Computed values

* TmWO4Br (P-1, no. 2): DFT-r2SCAN bulk over shear modulus 2.28, longitudinal sound speed 3.86 km/s, transverse sound speed 2.03 km/s, mean sound speed 2.27 km/s, Debye temperature 261 K, minimum lattice thermal conductivity 0.66 W/(m K)
* zirconium copper antimonide (Zr5CuSb3) (P6_3/mcm, no. 193): DFT-r2SCAN (remark: metallic, and in good metals electrons carry most of the heat) bulk over shear modulus 1.70, longitudinal sound speed 5.31 km/s, transverse sound speed 3.05 km/s, mean sound speed 3.39 km/s, Debye temperature 367 K, minimum lattice thermal conductivity 0.84 W/(m K)
* GaAl(PO4)2 (C2, no. 5): DFT-r2SCAN bulk over shear modulus 0.56, longitudinal sound speed 4.32 km/s, transverse sound speed 3.14 km/s, mean sound speed 3.39 km/s, Debye temperature 416 K, minimum lattice thermal conductivity 1.0 W/(m K)
* potassium thorium tin telluride (K2ThSnTe4) (P2/m, no. 10): r2SCAN+rVV10 bulk over shear modulus 1.71, longitudinal sound speed 3.15 km/s, transverse sound speed 1.81 km/s, mean sound speed 2.01 km/s, Debye temperature 179 K, minimum lattice thermal conductivity 0.34 W/(m K)
* NbNiPd intermetallic (Cmcm, no. 63): DFT-r2SCAN (remark: metallic, and in good metals electrons carry most of the heat) bulk over shear modulus 2.80, longitudinal sound speed 5.59 km/s, transverse sound speed 2.75 km/s, mean sound speed 3.09 km/s, Debye temperature 380 K, minimum lattice thermal conductivity 1.1 W/(m K)
* Sr2Pd3CuAs4 (P-4m2): DFT-r2SCAN (remark: metallic, and in good metals electrons carry most of the heat) bulk over shear modulus 2.95, longitudinal sound speed 4.30 km/s, transverse sound speed 2.08 km/s, mean sound speed 2.34 km/s, Debye temperature 257 K, minimum lattice thermal conductivity 0.64 W/(m K)
* HfTa4Mn5 intermetallic (P4/mmm, no. 123): DFT-r2SCAN (remark: metallic, and in good metals electrons carry most of the heat) bulk over shear modulus 2.02, longitudinal sound speed 5.35 km/s, transverse sound speed 2.92 km/s, mean sound speed 3.26 km/s, Debye temperature 399 K, minimum lattice thermal conductivity 1.1 W/(m K)
* FeAl6Ge2 (P-62m): DFT-r2SCAN (remark: metallic, and in good metals electrons carry most of the heat) bulk over shear modulus 1.72, longitudinal sound speed 6.24 km/s, transverse sound speed 3.57 km/s, mean sound speed 3.96 km/s, Debye temperature 470 K, minimum lattice thermal conductivity 1.2 W/(m K)
* Sr3CaMn2FeO10 (I4mm): r2SCAN+U (remark: metallic, and in good metals electrons carry most of the heat) bulk over shear modulus 1.64, longitudinal sound speed 7.29 km/s, transverse sound speed 4.23 km/s, mean sound speed 4.69 km/s, Debye temperature 615 K, minimum lattice thermal conductivity 1.7 W/(m K)
* rhodium titanium sulfide (RhTi5S10) (P-1, no. 2): DFT-r2SCAN (remark: metallic, and in good metals electrons carry most of the heat) bulk over shear modulus 1.45, longitudinal sound speed 5.96 km/s, transverse sound speed 3.58 km/s, mean sound speed 3.96 km/s, Debye temperature 449 K, minimum lattice thermal conductivity 1.1 W/(m K)
* Cu4Au4Sn intermetallic (I4/m, no. 87): DFT-r2SCAN (remark: metallic, and in good metals electrons carry most of the heat) bulk over shear modulus 7.50, longitudinal sound speed 3.25 km/s, transverse sound speed 1.09 km/s, mean sound speed 1.24 km/s, Debye temperature 148 K, minimum lattice thermal conductivity 0.48 W/(m K)
* molybdenum aluminum boride (Mo3AlB4) (Pmmm, no. 47): DFT-r2SCAN (remark: metallic, and in good metals electrons carry most of the heat) bulk over shear modulus 1.64, longitudinal sound speed 8.23 km/s, transverse sound speed 4.77 km/s, mean sound speed 5.29 km/s, Debye temperature 728 K, minimum lattice thermal conductivity 2.1 W/(m K)
* PrCo2As2 (I4/mmm): DFT-r2SCAN (remark: metallic, and in good metals electrons carry most of the heat) bulk over shear modulus 1.69, longitudinal sound speed 4.91 km/s, transverse sound speed 2.82 km/s, mean sound speed 3.13 km/s, Debye temperature 364 K, minimum lattice thermal conductivity 0.89 W/(m K)
* Ti4NiRh intermetallic (P4/mmm, no. 123): DFT-r2SCAN (remark: metallic, and in good metals electrons carry most of the heat) bulk over shear modulus 2.17, longitudinal sound speed 6.31 km/s, transverse sound speed 3.37 km/s, mean sound speed 3.77 km/s, Debye temperature 456 K, minimum lattice thermal conductivity 1.2 W/(m K)
* CaYCuZn intermetallic (P4mm, no. 99): DFT-r2SCAN (remark: metallic, and in good metals electrons carry most of the heat) bulk over shear modulus 1.75, longitudinal sound speed 4.30 km/s, transverse sound speed 2.45 km/s, mean sound speed 2.72 km/s, Debye temperature 287 K, minimum lattice thermal conductivity 0.64 W/(m K)
* thulium vanadate (TmVO4) (I4_1/amd, no. 141): DFT-r2SCAN bulk over shear modulus 2.60, longitudinal sound speed 6.13 km/s, transverse sound speed 3.09 km/s, mean sound speed 3.47 km/s, Debye temperature 442 K, minimum lattice thermal conductivity 1.3 W/(m K)
* β-K2SO4-type cesium selenate (Pnma, no. 62): DFT-r2SCAN bulk over shear modulus 2.08, longitudinal sound speed 3.01 km/s, transverse sound speed 1.63 km/s, mean sound speed 1.82 km/s, Debye temperature 194 K, minimum lattice thermal conductivity 0.45 W/(m K)
* palladium titanium fluoride (PdTiF6) (R-3, no. 148): DFT-r2SCAN bulk over shear modulus 0.95, longitudinal sound speed 3.49 km/s, transverse sound speed 2.31 km/s, mean sound speed 2.53 km/s, Debye temperature 316 K, minimum lattice thermal conductivity 0.80 W/(m K)
* AlB2-type CaGa2: DFT-r2SCAN (remark: metallic, and in good metals electrons carry most of the heat) bulk over shear modulus 1.44, longitudinal sound speed 4.71 km/s, transverse sound speed 2.83 km/s, mean sound speed 3.13 km/s, Debye temperature 328 K, minimum lattice thermal conductivity 0.72 W/(m K)
* calcium silver oxide (Ca3AgO4) (Pm-3m, no. 221): DFT-r2SCAN (remark: metallic, and in good metals electrons carry most of the heat) bulk over shear modulus 1.76, longitudinal sound speed 6.88 km/s, transverse sound speed 3.91 km/s, mean sound speed 4.35 km/s, Debye temperature 546 K, minimum lattice thermal conductivity 1.5 W/(m K)
* Na2BO2(OH) (Pnma): DFT-r2SCAN bulk over shear modulus 3.45, longitudinal sound speed 5.50 km/s, transverse sound speed 2.52 km/s, mean sound speed 2.84 km/s, Debye temperature 386 K, minimum lattice thermal conductivity 1.2 W/(m K)
* Cs2IrOCl5 (Cmcm): r2SCAN+rVV10 bulk over shear modulus 2.11, longitudinal sound speed 2.68 km/s, transverse sound speed 1.45 km/s, mean sound speed 1.61 km/s, Debye temperature 159 K, minimum lattice thermal conductivity 0.34 W/(m K)
* Zr4SnGeC2 (P-6m2): DFT-r2SCAN (remark: metallic, and in good metals electrons carry most of the heat) bulk over shear modulus 1.58, longitudinal sound speed 6.21 km/s, transverse sound speed 3.64 km/s, mean sound speed 4.04 km/s, Debye temperature 465 K, minimum lattice thermal conductivity 1.1 W/(m K)
* Ta6Cr7 intermetallic (R-3m, no. 166): DFT-r2SCAN (remark: metallic, and in good metals electrons carry most of the heat) bulk over shear modulus 3.12, longitudinal sound speed 5.22 km/s, transverse sound speed 2.47 km/s, mean sound speed 2.78 km/s, Debye temperature 340 K, minimum lattice thermal conductivity 0.95 W/(m K)
* Rh3In2Ga intermetallic (Cmmm, no. 65): DFT-r2SCAN (remark: metallic, and in good metals electrons carry most of the heat) bulk over shear modulus 2.76, longitudinal sound speed 4.97 km/s, transverse sound speed 2.46 km/s, mean sound speed 2.76 km/s, Debye temperature 329 K, minimum lattice thermal conductivity 0.88 W/(m K)
* thallium nickel cobalt oxide (TlNiCo3O8) (C2/m, no. 12): r2SCAN+U bulk over shear modulus 1.88, longitudinal sound speed 5.34 km/s, transverse sound speed 2.98 km/s, mean sound speed 3.32 km/s, Debye temperature 436 K, minimum lattice thermal conductivity 1.2 W/(m K)
* Co5Sn7 intermetallic (I4mm, no. 107): DFT-r2SCAN (remark: metallic, and in good metals electrons carry most of the heat) bulk over shear modulus 1.50, longitudinal sound speed 4.59 km/s, transverse sound speed 2.73 km/s, mean sound speed 3.02 km/s, Debye temperature 345 K, minimum lattice thermal conductivity 0.82 W/(m K)
* FePd2Cu2 intermetallic (C2/m, no. 12): DFT-r2SCAN (remark: metallic, and in good metals electrons carry most of the heat) bulk over shear modulus 3.29, longitudinal sound speed 4.93 km/s, transverse sound speed 2.29 km/s, mean sound speed 2.58 km/s, Debye temperature 326 K, minimum lattice thermal conductivity 0.95 W/(m K)
* Ba4NpS6 (R-3c): r2SCAN+rVV10 bulk over shear modulus 1.86, longitudinal sound speed 4.00 km/s, transverse sound speed 2.24 km/s, mean sound speed 2.49 km/s, Debye temperature 240 K, minimum lattice thermal conductivity 0.49 W/(m K)
* Zn(N3)2 (P21/c): r2SCAN+rVV10 bulk over shear modulus 2.30, longitudinal sound speed 4.12 km/s, transverse sound speed 2.16 km/s, mean sound speed 2.42 km/s, Debye temperature 304 K, minimum lattice thermal conductivity 0.84 W/(m K)
* Ag5In2Ga2 intermetallic (C2/m, no. 12): DFT-r2SCAN (remark: metallic, and in good metals electrons carry most of the heat) bulk over shear modulus 5.64, longitudinal sound speed 3.21 km/s, transverse sound speed 1.21 km/s, mean sound speed 1.38 km/s, Debye temperature 153 K, minimum lattice thermal conductivity 0.44 W/(m K)
* U4FeGa12 intermetallic (Im-3m, no. 229): DFT-r2SCAN (remark: metallic, and in good metals electrons carry most of the heat) bulk over shear modulus 1.38, longitudinal sound speed 4.37 km/s, transverse sound speed 2.65 km/s, mean sound speed 2.93 km/s, Debye temperature 330 K, minimum lattice thermal conductivity 0.77 W/(m K)